Calculated properties

Within r2SCAN+D3(BJ)-ATM, SrCa2As2 (P-3m1) ((0001) in-plane biaxial strain of +1.2%) is found to have a lowest zone-center optical phonon frequency (negative if imaginary) of 100.2 cm-1, an average high-frequency dielectric constant of 6.504, a direction-averaged n(0) of 2.550 and a birefringence (ne − no) of 0.087.
Pd2Cu (P63/mmc) was studied in r²SCAN, where its magnetization M equals 0.00 μB per atom.
Mn on Ga's site next to interstitial Ga in wurtzite GaN (P63mc) was studied in HSE06 (remark: Mn_Ga–Ga_i(+1) has rearranged away from the named sites; Mn_Ga–Ga_i(0) has rearranged away from the named sites; at or just beyond a band edge in HSE06), where its (+/0) CTL above the VBM equals 3.27 eV and its (+/0) CTL below the CBM equals -0.07 eV.
Within r2SCAN+rVV10 with HSE06 band edges, a ZrN(100) [Fm-3m]/CdP2(010) [Pna21] stack (remark: this method failed a lab check: a barrier's change between two metals on one substrate) is found to have a φBn of 0.917 eV and a φBp of 1.20 eV.
graftonite-type Mn3(PO4)2 was studied in HSE06, where its high-frequency dielectric constant ε∞ equals 2.93, its refractive index n equals 1.71, its birefringence equals 0.022, its normal-incidence reflectivity from ε∞ equals 0.069 and its electronic dipole polarizability equals 14.6 Å³ per formula unit.
Within HSE06, Bi2AlCrO6 (R3) is found to have a calculated E_gap of 3.68 eV.
Gd2Ti2O5S2 (I4/mmm) was studied in r²SCAN, where its electron effective mass m* equals 0.93 m_e.
Within HSE06, substitutional chlorine on the selenium site in GeAsSe (Pnna) is found to have a 0–0 transition energy for hole capture starting from charge state 0 of 1.58 eV, a Franck-Condon shift dFC for capture of a hole by a center of charge 0 of 0.62 eV, a ⟨ħω⟩ (h⁺ capture, initial q = 0) of 16 meV, a lower bound on the Huang–Rhys factor S for hole capture in charge state 0 of 39.9, a classical barrier ΔEb for non-radiative hole capture in the 0 charge state of 0.37 eV and a PL peak position for radiative hole capture by the 0 charge state of 0.96 eV.
Within r²SCAN, Sr2NdBiO6 (P21/c) (at 300 K) is found to have a phonon thermal conductivity in the a direction inside one 100 nm grain of 1.9 W m-1 K-1, a lattice contribution to the thermal conductivity along b within one grain of size 100 nm of 1.9 W m-1 K-1 and a κL along c in a single 100 nm grain of 1.8 W m-1 K-1.
Within r2SCAN+rVV10 with HSE06 band edges, a vacant arsenic site in RbGe3As3 (Pnma) (4c position, (x, y, z) = (0.12, 0.25, 0.42), growth chemical potentials minimizing the defect's E_form) (remark: further charges may be stable) is found to have a midgap formation energy of 1.69 eV.
Within r²SCAN, Ba3Pd4Sn2 (C2/m) is found to have an imaginary part of the interband dielectric function at 0.5 eV of 49, an imaginary part of the interband dielectric function at 0.75 eV of 24, an imaginary part of the interband dielectric function at 1 eV of 22, an imaginary part of the interband dielectric function at 1.25 eV of 21, an imaginary part of the interband dielectric function at 1.5 eV of 13 and an imaginary part of the interband dielectric function at 2 eV of 12.
Within HSE06, HfCu4Cd (F-43m) is found to have a calculated E_gap of 0.00 eV.
Rb2CeAu2Se4 (C2/m) was studied in r2SCAN+rVV10, where its electron density-of-states effective mass equals 26 m_e, its conduction band effective density of states Nc at 300 K equals 3.3e+21 cm^-3, its energy difference between the first and second conduction bands equals 0.00 eV, its valence-band hole effective mass equals 1.1 m_e, its hole density-of-states effective mass equals 3.0 m_e and its effective DOS Nv (T = 300 K) equals 1.3e+20 cm^-3.
Rb2TlRhBr6 (Fm-3m) was studied in r2SCAN+rVV10, where its electric field gradient Vzz at Rb equals 0.00 ×10²¹ V/m², its electric field gradient Vzz at Tl equals 0.00 ×10²¹ V/m², its electric field gradient Vzz at Rh equals 0.00 ×10²¹ V/m², its electric field gradient Vzz at Br equals 40.0 ×10²¹ V/m², its EFG asymmetry parameter η at the Br site equals 0.00 and its Br quadrupolar coupling constant CQ (absolute value) equals 298 MHz.
MnTi4Se8 (F-43m) was studied in r²SCAN, where its local magnetic moment on Mn equals 4.16 μ_B and its local magnetic moment on Ti equals 0.51 μ_B.
Cd3ZnS4 (P-43m) (at p = 6 GPa) was studied in PBEsol (remark: without LO-TO splitting), where its highest optical phonon frequency at Γ equals 334 cm-1.
Hg2GeSiP4 (I-4) (temperature: 300, mass of: Hg, mass: 60.7) was studied in Boltzmann equation in r2SCAN, with Hg's mass set to 60.7, where its r2SCAN Boltzmann-transport lattice thermal conductivity κ_lat at 300 K, averaged over x, y and z, with the mass of one element artificially changed equals 5.47 W m-1 K-1, its lattice thermal conductivity along the most conductive direction at 300 K (BTE, r2SCAN, atomic mass of one element changed) equals 5.59 W m-1 K-1, its κ_lat along the lowest-conductivity axis (T = 300 K, BTE, r²SCAN, mass of one atomic species changed) equals 5.23 W m-1 K-1, its r2SCAN-BTE phonon thermal conductivity anisotropy factor (highest/lowest direction) at 300 K after changing the atomic mass of one element equals 1.07, its isotopically pure average lattice thermal conductivity at 300 K (r2SCAN, BTE, one element's mass changed) equals 5.50 W m-1 K-1 and its average phonon linewidth-to-frequency ratio at 300 K from the r2SCAN Boltzmann transport equation with the mass of one element modified equals 1.98 %.
Ti2InO (P63/mmc) was studied in r2SCAN+rVV10, where its shear modulus μ equals 71 GPa and its Young's modulus (Y) equals 184 GPa.
Within r²SCAN, Y6Ni2S (P21/c) is found to have a DOS at the Fermi level of 0.86 per eV per atom.
Within r2SCAN+rVV10, chalcopyrite CdSiSb2 is found to have an effective mass of holes in the a–b plane of 0.32 m_e and a mh* along c of 0.14 m_e.
Electrons in Mg3ZnO4 (Cm) was studied in HSE06 with spin–orbit coupling, where its thermoelectric power (TEP) at 600 K with doping of 1e+18 per cubic centimetre equals -445 uV/K, its thermoelectric power (TEP) at 600 K with doping of 1e+19 per cubic centimetre equals -252 uV/K and its thermoelectric power (TEP) at 600 K with doping of 1e+20 per cubic centimetre equals -92 uV/K.
Within r²SCAN, orthorhombic NiGe (Pnma) is found to have a mass density of 8.20 g/cm3, an energy relative to the most stable decomposition products of -38 meV per atom, a cohesive energy per atom of 4.53 eV atom⁻¹ and a density of states at the Fermi energy of 0.29 per eV per atom.
Within HSE06, a gallium-on-zinc antisite defect paired with substitutional magnesium on the zinc site in InGaZnO4 (P2/m) (ordered mixed crystal) is found to have a total magnetisation (charge state +1) of 0 μ_B.
Within r²SCAN, CsPt2Si2 (I4/mmm) is found to have a mass density of 7.70 g/cm3, an energy relative to the most stable decomposition products of 85 meV per atom, a cohesive energy per atom of 4.81 eV atom⁻¹ and a density of states at the Fermi energy of 0.53 per eV per atom.
Lu4S3 (R-3m) was studied in phonons alone in r2SCAN, at 300 K, where its electron MFP at 300 K from r²SCAN equals 5.4 nm.
GeTaTe6 (C2/m) was studied in r2SCAN+rVV10, where its ΔHf equals -0.19 eV atom⁻¹.
PdGaSn (Pnma) was studied in r²SCAN, where its reflectance at a wavelength of 450 nm equals 62 %, its reflectance at a wavelength of 550 nm equals 62 %, its reflectance at a wavelength of 633 nm equals 64 % and its reflectance at a wavelength of 650 nm equals 64 %.
VWMo6 (P4/mmm) was studied in r²SCAN, where its energy of the highest-frequency phonon mode equals 36 meV.
Within r2SCAN+rVV10, CdSnP2(110) [I-42d] on top of AlInAs2(112) [P-4m2] [zincblende (110)], lattice match 2 (remark: not checked against measurements) is found to have a barrier height for holes going from CdSnP2 to AlInAs2 of -0.13 eV and a barrier height for electrons going from AlInAs2 to CdSnP2 of -0.43 eV.
Sr2Pd6Ge (Fm-3m) was studied in HSE06, where its calculated E_gap equals 0.00 eV.
La6IrSe5 (C2/m) was studied in r2SCAN+rVV10, where its total spin mag. moment incl. SO coupling equals 0.72 μB per formula unit.
Within HSE06, CuMn2InS4 (I-42m) is found to have a calculated E_gap of 2.39 eV.